Calculated properties

Crystal & Symmetry & Theory & Remark & Activation energy for dissociative chemisorption of NH3(g) (ML potential energies and geometries) [eV] & Dissociation barrier of adsorbed NH3 (MLIP, on MLIP-relaxed structures) [eV] & Transition-state energy for NH3 dissociation (MLIP energies and geometries) [eV] & MLIP energy of adjacent coadsorbed NH3 fragments (MLIP-relaxed structures) [eV] \\
\hline
(0 0 1) Y4P3S surface & I4/mmm & PET-MAD, on structures that it relaxed and DFT didn't & on the YP side of (001), N next to Y, H to P and Y & 0.52 & 1.41 & 0.517 & 0.49 \\